Simulation summary

α-SnSe (Pnma) by r2SCAN meta-GGA → me* 0.18 mₑ